CCa<sub>2</sub>Ge<sub>2</sub>Os<sub>2</sub> [No. 12] by r2SCAN → abs. cross section per particle volume (small sphere in water, 400–700 nm) 13 μm²/μm³, abs. cross section per particle volume (small sphere in water, 700–1350 nm) 7.3 μm²/μm³
B2 CoFe [No. 221] by r2SCAN → abs. cross section per particle volume (small sphere in water, 400–700 nm) 13 μm²/μm³, abs. cross section per particle volume (small sphere in water, 700–1350 nm) 6.4 μm²/μm³
Cl<sub>8</sub>CsPd<sub>2</sub> [No. 10] by r²SCAN+rVV10 → abs. cross section per particle volume (small sphere in water, 400–700 nm) 34 μm²/μm³, abs. cross section per particle volume (small sphere in water, 700–1350 nm) 9.3 μm²/μm³
CaIr<sub>2</sub>TaZr [No. 119] by r2SCAN → abs. cross section per particle volume (small sphere in water, 400–700 nm) 14 μm²/μm³, abs. cross section per particle volume (small sphere in water, 700–1350 nm) 7.8 μm²/μm³
Nb<sub>2</sub>Ni<sub>3</sub>Si [No. 194] by r2SCAN → abs. cross section per particle volume (small sphere in water, 400–700 nm) 12 μm²/μm³, abs. cross section per particle volume (small sphere in water, 700–1350 nm) 3.7 μm²/μm³
monoclinic Mg<sub>4</sub>Zn<sub>7</sub> by r2SCAN → abs. cross section per particle volume (small sphere in water, 400–700 nm) 6.3 μm²/μm³, abs. cross section per particle volume (small sphere in water, 700–1350 nm) 2.0 μm²/μm³
Sr6MgZn5 [Cmmm] by r2SCAN → abs. cross section per particle volume (small sphere in water, 400–700 nm) 37 μm²/μm³, abs. cross section per particle volume (small sphere in water, 700–1350 nm) 7.9 μm²/μm³
Zn<sub>11</sub>Zr<sub>3</sub> [No. 71] by r2SCAN → abs. cross section per particle volume (small sphere in water, 400–700 nm) 15 μm²/μm³, abs. cross section per particle volume (small sphere in water, 700–1350 nm) 5.6 μm²/μm³
BNNiZr [No. 129] by r2SCAN → abs. cross section per particle volume (small sphere in water, 400–700 nm) 18 μm²/μm³, abs. cross section per particle volume (small sphere in water, 700–1350 nm) 6.6 μm²/μm³
PdSeY<sub>2</sub> [No. 63] by r2SCAN → abs. cross section per particle volume (small sphere in water, 400–700 nm) 24 μm²/μm³, abs. cross section per particle volume (small sphere in water, 700–1350 nm) 11 μm²/μm³
PdPt3As [Cmcm] by r2SCAN → abs. cross section per particle volume (small sphere in water, 400–700 nm) 18 μm²/μm³, abs. cross section per particle volume (small sphere in water, 700–1350 nm) 4.6 μm²/μm³
Ag<sub>5</sub>AuMg<sub>2</sub> [No. 55] by r2SCAN → abs. cross section per particle volume (small sphere in water, 400–700 nm) 28 μm²/μm³, abs. cross section per particle volume (small sphere in water, 700–1350 nm) 0.73 μm²/μm³
Au<sub>7</sub>Pd<sub>4</sub>Pt [No. 164] by r2SCAN → abs. cross section per particle volume (small sphere in water, 400–700 nm) 20 μm²/μm³, abs. cross section per particle volume (small sphere in water, 700–1350 nm) 3.9 μm²/μm³
Al<sub>2</sub>NbV [No. 139] by r2SCAN → abs. cross section per particle volume (small sphere in water, 400–700 nm) 16 μm²/μm³, abs. cross section per particle volume (small sphere in water, 700–1350 nm) 4.5 μm²/μm³
CaNiPdSi<sub>2</sub> [No. 119] by r2SCAN → abs. cross section per particle volume (small sphere in water, 400–700 nm) 26 μm²/μm³, abs. cross section per particle volume (small sphere in water, 700–1350 nm) 5.9 μm²/μm³
CuHfNiRh [No. 47] by r2SCAN → abs. cross section per particle volume (small sphere in water, 400–700 nm) 8.4 μm²/μm³, abs. cross section per particle volume (small sphere in water, 700–1350 nm) 1.7 μm²/μm³
RhYZr<sub>2</sub> [No. 71] by r2SCAN → abs. cross section per particle volume (small sphere in water, 400–700 nm) 16 μm²/μm³, abs. cross section per particle volume (small sphere in water, 700–1350 nm) 4.8 μm²/μm³
AuLaTe [No. 129] by r²SCAN+rVV10 → abs. cross section per particle volume (small sphere in water, 400–700 nm) 14 μm²/μm³, abs. cross section per particle volume (small sphere in water, 700–1350 nm) 2.2 μm²/μm³
ZrTiGa [P4/nmm] by r2SCAN → abs. cross section per particle volume (small sphere in water, 400–700 nm) 16 μm²/μm³, abs. cross section per particle volume (small sphere in water, 700–1350 nm) 5.8 μm²/μm³
IrO<sub>3</sub> [No. 182] by r2SCAN → abs. cross section per particle volume (small sphere in water, 400–700 nm) 26 μm²/μm³, abs. cross section per particle volume (small sphere in water, 700–1350 nm) 6.9 μm²/μm³
Ca<sub>2</sub>CuMg<sub>3</sub> [No. 194] by r2SCAN → abs. cross section per particle volume (small sphere in water, 400–700 nm) 33 μm²/μm³, abs. cross section per particle volume (small sphere in water, 700–1350 nm) 3.1 μm²/μm³
Ag<sub>3</sub>AuBa<sub>2</sub>Sb<sub>4</sub> [No. 115] by r²SCAN+rVV10 → abs. cross section per particle volume (small sphere in water, 400–700 nm) 14 μm²/μm³, abs. cross section per particle volume (small sphere in water, 700–1350 nm) 10 μm²/μm³
Ga<sub>2</sub>Ti<sub>2</sub>W [No. 127] by r2SCAN → abs. cross section per particle volume (small sphere in water, 400–700 nm) 12 μm²/μm³, abs. cross section per particle volume (small sphere in water, 700–1350 nm) 6.2 μm²/μm³
Au<sub>3</sub>GaIn<sub>2</sub> [No. 63] by r2SCAN → abs. cross section per particle volume (small sphere in water, 400–700 nm) 10 μm²/μm³, abs. cross section per particle volume (small sphere in water, 700–1350 nm) 3.1 μm²/μm³